DFT (r2SCAN) predicts that Rb2MnH6 in Fm-3m has a distance to the next valence band of its spin of 0.00 eV. DFT (r2SCAN) predicts that the point defect V_{Se}^{0} (site 3 of 8) in ordered Cd0.625Zn0.375Se in P3m1 (48 atoms per supercell, pure elements as reference) has a formation energy of 3.29 eV. r²SCAN+rVV10 with HSE06 band edges predicts that cubic BAs(100) with a β-Mo2N(001) overlayer (remark: this method failed a lab check: a barrier's change between two metals on one substrate) has an electron barrier of 1.39 eV and a hole barrier of 0.37 eV. DFT-LDA predicts that TiAg2 in P6/mmm has a lowest optical phonon at the zone centre (negative if imaginary) of 23.12 cm⁻¹. r²SCAN+rVV10 predicts that a random alloy of Bi1.917Cr0.083S3 in P1 (remark: The cell didn't keep the structure that is given, since its atoms moved up to 1.2 Å from their sites, so its values are those of a distorted form) has a mean sizes of spin moments in atomic spheres (Cr) of 2.76 μB. PET-MAD-S 1.6 (machine-learned potential) gives BaAl2C2 in P-3m1 a volume of 15.3 Å³ per atom. hybrid DFT (HSE06) predicts that ZnSnSbP in I2_12_12_1 has a calculated least direct gap of 0.51 eV and a calculated band gap with spin-orbit coupling of 0.38 eV. mBEEF gives Ta3V3SiGe2 in P-62m a magnetic moment of 0.42 μB per atom.